First-principles data

| Crystal | Symmetry | Method | Average vacancy-set energy [eV] |
|---|---|---|---|
| Sc3Fe3InGa8 | No. 221 | DFT-r2SCAN | 0.96 |